First-principles data

Q: What does optPBE-vdW give for Y₃C₂ [C2/m]?
A: The unit cell volume is 210.2 Å³, the number of formula units Z is 2 and the volume per atom is 21.02 Å³.

Task: estimate the r2SCAN meta-GGA result for Sc3Al3P2O6 [C2/m].
Answer: unit cell volume 357.1 Å³, number of formula units Z 2 and volume per atom 12.75 Å³

Task: estimate the DFT (PBEsol) result for Ga₂Ni₃Ba [P-1].
Answer: unit cell volume (12 atoms) 213.6 Å³

Task: estimate the PET-OMAD-S (machine-learned potential) result for CdRbAsBr₃Cl₃ [P1].
Answer: unit cell volume (Z = 1) 296.6 Å³ and volume per atom 32.95 Å³

Q: What does GFN1-xTB (tight binding) give for ordered Ga₀.₂Al₀.₈As₀.₈Sb₀.₂ [I-4m2]?
A: The unit cell volume (20 atoms) is 457.2 Å³.

Q: What does r2SCAN+rVV10 give for TcK₂I₆ [P2₁/c]?
A: The unit cell volume (Z = 2) is 687.2 Å³.

Task: estimate the OFR2 result for PbAuNi₂ [P4/mmm].
Answer: unit cell volume 60.24 Å³, number of atoms in the cell 4 and volume per atom 15.06 Å³

Q: What does r2SCAN meta-GGA give for RuMoV₂ [P4/mmm]?
A: The unit cell volume (Z = 1) is 55.28 Å³ and the volume per atom is 13.82 Å³.